Computed values

Crystal  Space group  Case  Functional  Remark  Result
α-Al2O3  R-3c  C on Al's site next to Ge on Al's site  HSE  C_Al–Ge_Al(-2) has rearranged away from the named sites; the host may rearrange around C_Al–Ge_Al(-2); C_Al–Ge_Al(-3) has rearranged away from the named sites; the host may rearrange around C_Al–Ge_Al(-3)  transition level above valence band (-2/-3) 6.07 eV; transition level below conduction band (-2/-3) 2.04 eV
CeRuAl  Pnma  -  r²SCAN  -  permittivity at 633 nm (ε1) 8.8; permittivity at 633 nm (ε2) 33
Ag<sub>2</sub>ZnSiSe<sub>4</sub>  I-4, #82  -  HSE  -  volume 24.4 Å³/atom
ZrGeTeSe3  Cmc21  at 600 K  r²SCAN+rVV10  -  median speed (heat carriers along the best direction) 1.7 km/s; median lifetime (heat carriers along the best direction) 9.9 ps
Er<sub>3</sub>CuSnS<sub>7</sub>  P6<sub>3</sub>, #173  Zr<sub>Er</sub>, under the most favorable growth conditions for the defect  r²SCAN with HSE06 band edges  -  formation energy with Fermi level in mid gap 0.68 eV
VNbWRu<sub>3</sub>  P4mm, #99  -  PBEsol+DMFT  -  calculated band gap 0.00 eV
Co<sub>7</sub>Ni  Fm-3m, #225  -  r²SCAN  -  elastic constant C44 156.6 GPa; largest spin moment on one atom 1.911 μB; Poisson's ratio (Hill average) 0.310; longitudinal speed of sound in a polycrystal 6.095 km/s; transverse speed of sound in a polycrystal 3.199 km/s; elastic Debye temperature 482.6 K
pyrochlore Lu<sub>2</sub>Ti<sub>2</sub>O<sub>7</sub>  -  -  r²SCAN  -  formation energy -3.60 eV/atom
YZr<sub>2</sub>Rh<sub>3</sub>  P4/mmm, #123  -  r²SCAN  -  states at the Fermi level per eV per atom of its element (Y 4d) 0.72; states at the Fermi level per eV per atom of its element (Zr 4d) 0.76; states at the Fermi level per eV per atom of its element (Rh 4d) 0.55
Rb<sub>2</sub>KUF<sub>6</sub>  P2<sub>1</sub>/c, #14  -  r²SCAN+U  -  energy above hull 37 meV/atom; density 4.42 g/cm³
anticotunnite Mg<sub>2</sub>Ge  -  -  r²SCAN  -  resistivity times mean free path along worst axis 84.2 ×10⁻¹⁶ Ω m²
Ca<sub>2</sub>PdAu<sub>3</sub>In<sub>2</sub>  P3m1, #156  under 2 GPa pressure  rMGGAC  doubtful: the run may have ended in a false, metastable or unconverged electronic or spin state  density of states within about 0.2 eV of the Fermi level 0.463 states/eV per atom
Tl<sub>2</sub>SnTeS<sub>2</sub>  Pnma, #62  -  r²SCAN+rVV10  -  volume 30.3 Å³/atom
SiO<sub>2</sub> (110) [I-42d] covered by columbite CaNb<sub>2</sub>O<sub>6</sub> (010)  -  -  r²SCAN+rVV10 with HSE06 band edges  -  valence offset (film less substrate) 0.31 eV; conduction offset (film less substrate) -2.23 eV
Ca<sub>8</sub>Rh<sub>2</sub>Zn  Cm, #8  -  r²SCAN  -  electrons per atom (filled shells, Rh 4d) 9.1; band centre from the Fermi level (filled shells, Rh 4d) -1.89 eV; electrons per atom (filled shells, Zn 3d) 10; band centre from the Fermi level (filled shells, Zn 3d) -7.22 eV
CaCdZn2Se4  I-42m  -  r²SCAN+rVV10  -  density 4.67 g/cm³; energy above competing phases 140 meV/atom; cohesive energy 3.25 eV/atom